First-principles data

Crystal	Symmetry	Method	Result
TiSi	Fm-3m	PBE	volume of the conventional unit cell 132.1 Å³; number of formula units Z 4; volume per atom 16.52 Å³
Ga3P2Sb	P3m1	PBE+D3	volume of the conventional unit cell 141.3 Å³; number of formula units Z 1; volume per atom 23.55 Å³
ScLiSe2	P-3m1	HSE06	volume of the conventional unit cell 82.16 Å³; number of atoms in the cell 4
SrTiP2O8	P-3	PBEsol	volume of the conventional unit cell 151.4 Å³; number of atoms in the cell 12
B1 InN	-	SCAN	volume of the conventional unit cell 100.0 Å³; number of formula units Z 4
scheelite-type AgTcO4	I4_1/a	PBEsol	volume of the conventional unit cell 313.2 Å³; number of atoms in the cell 24
BaSrSn2O4	Pmm2	MACE-MPA-0 (machine-learned potential)	volume of the conventional unit cell 190.9 Å³; number of formula units Z 1; volume per atom 23.86 Å³
cubic K2TeBr6	Fm-3m	r2SCAN	volume of the conventional unit cell (36 atoms) 1249 Å³; volume per atom 34.70 Å³
Ni5Cu	P4/mmm	BLYP	volume of the conventional unit cell 69.86 Å³; number of atoms in the cell 6
Ti3Ag	Pm-3m	EAM (force field)	volume of the conventional unit cell 71.96 Å³; number of formula units Z 1; volume per atom 17.99 Å³
GaB2NAs2	P3m1	SOGGA	volume of the conventional unit cell (6 atoms) 77.69 Å³; volume per atom 12.95 Å³
MgLu2SiO6	I4/m	r2SCAN	volume of the conventional unit cell (20 atoms) 198.7 Å³
Cs2Rb2Ag3AuS2Se2	P1	PET-MAD-S 1.6 (machine-learned potential)	volume of the conventional unit cell (12 atoms) 444.3 Å³
Al2TeS4	C2/m	rev-vdW-DF2	volume of the conventional unit cell (14 atoms) 325.9 Å³; volume per atom 23.28 Å³
PbMg3Zn2Se6	Cm	r2SCAN	volume of the conventional unit cell 597.3 Å³; number of atoms in the cell 24; volume per atom 24.89 Å³
scheelite-type KIO4	-	RPBE	volume of the conventional unit cell (Z = 4) 507.8 Å³
KSn2Cl5	P2_1/c	HSEsol	volume of the conventional unit cell 888.3 Å³; number of atoms in the cell 32
Cd3HgSeTe3	Pmm2	Stillinger-Weber (force field)	volume of the conventional unit cell (8 atoms) 257.9 Å³
LaYbO3	Pnma	r2SCAN	volume of the conventional unit cell (20 atoms) 295.8 Å³
Na2SnBrI3	I4mm	PBEsol	volume of the conventional unit cell (14 atoms) 590.2 Å³; volume per atom 42.15 Å³
Mg2Hg2ZnS5	R3m	PET-MAD-S 1.6 (machine-learned potential)	volume of the conventional unit cell (hexagonal axes) 700.9 Å³; number of formula units Z 3
Al4NAs2P	R3m	LDA	volume of the conventional unit cell (hexagonal axes, 24 atoms) 442.7 Å³
Y2CuS	P2_1/m	r2SCAN	volume of the conventional unit cell 172.5 Å³; number of atoms in the cell 8
ZrO2	Pbcn	PBE	volume of the conventional unit cell (Z = 4) 152.8 Å³